First-principles data

formula; space group; theory; remark; result
orthorhombic Li1 Na1 O6 Ta2; Amm2, No. 38; DFT-PBEsol; -; unit cell volume (20 atoms) 245.9 Å³
orthorhombic Ge5 Nb4 V2; Ibam, No. 72; DFT-PBE; -; "unit cell volume 698.7 Å³; number of atoms in the cell 44; volume per atom 15.88 Å³"
monoclinic C4H10F4GeS2; P2_1/c, No. 14; r2SCAN+D3(BJ); -; unit cell volume (Z = 4) 831.6 Å³
orthorhombic C1 N3 Ti4; Cmmm, No. 65; CHGNet 0.3.0 (machine-learned potential); -; "unit cell volume 155.5 Å³; number of formula units Z 2"
trigonal C3 Ti1 Zr2; P-3m1, No. 164; DFT-PBEsol; -; "unit cell volume 70.80 Å³; number of formula units Z 1"
tetragonal B1 N2 Sb1; P-4m2, No. 115; DFT-r2SCAN; -; unit cell volume (4 atoms) 41.49 Å³
hexagonal C1 Si1 W2; P-6m2, No. 187; revPBE; -; "unit cell volume 51.37 Å³; number of formula units Z 1"
orthorhombic Cl1 Cs1 I2 Sn1; Pmc2_1, No. 26; r2SCAN+rVV10; -; "unit cell volume 415.8 Å³; number of formula units Z 2; volume per atom 41.58 Å³"
Fr4ClBr3; Pm-3m; r2SCAN+SOC; -; "unit cell volume 403.8 Å³; number of formula units Z 1"
Co5GaB2; Immm; DFT-HSE06; doubtful: it relaxed to a cell whose proportions differ from the given one's by over 8%; "unit cell volume 165.9 Å³; number of atoms in the cell 16"
In4AsSb3; Amm2; DFT-PBE; -; "unit cell volume 556.1 Å³; number of atoms in the cell 16"
monoclinic Ge1 S2 Se2 Si1; C2/m, No. 12; rVV10; -; "unit cell volume 255.8 Å³; number of formula units Z 2"
NiCr2O4; Imma; r2SCAN+U; -; "unit cell volume 289.0 Å³; number of atoms in the cell 28"
orthorhombic Cd3 Sc6 Si1 Zn2; Amm2, No. 38; r2SCAN+D3(BJ); -; "unit cell volume (Z = 2) 469.4 Å³; volume per atom 19.56 Å³"
rhombohedral As2 Cs1 Cu4; R-3m, No. 166; r2SCAN+rVV10; -; "unit cell volume (hexagonal axes) 401.3 Å³; number of formula units Z 3; volume per atom 19.11 Å³"
rhombohedral Li1 Mo1 Na1 O6 Zr1; R3, No. 146; PET-MAD-S 1.6+D3(BJ) (machine-learned potential); -; "unit cell volume (hexagonal axes) 345.6 Å³; number of formula units Z 3"
monoclinic F6 Ga1 In2; C2/m, No. 12; DFT-r2SCAN; -; unit cell volume (Z = 2) 259.2 Å³
rhombohedral perovskite BiAlO3; -; DFT (LDA); -; unit cell volume (hexagonal axes, 30 atoms) 317.7 Å³
rhombohedral Ca3 I8 Na2; R-3m, No. 166; DFT-r2SCAN; -; unit cell volume (hexagonal axes, Z = 3) 1635 Å³
trigonal C6 Si3 Ta2 Ti1; P3m1, No. 156; DFT-r2SCAN; -; "unit cell volume (12 atoms) 144.7 Å³; volume per atom 12.06 Å³"
monoclinic Br6 Cd2 Sr1; C2/m, No. 12; DFT (LDA); -; "unit cell volume 555.3 Å³; number of atoms in the cell 18"
trigonal Ir1 La1 O6 Sb1; P312, No. 149; DFT-r2SCAN; -; unit cell volume (Z = 1) 125.7 Å³
TiAlC; P4/nmm; DFT-PBEsol; -; "unit cell volume 72.22 Å³; number of atoms in the cell 6"
monoclinic Na1 Nb3 O8; P2_1/m, No. 11; DFT-r2SCAN; -; unit cell volume (Z = 2) 380.4 Å³